DFT results

When KCuF3 (I4/mcm) is measured, the ordered moment is 0.48 μB (polytype a, for Cu). perovskite KCuF3 in I4/mcm was studied in vdW-DF3-opt2, where its spin moment of Cu equals 0.57 μB.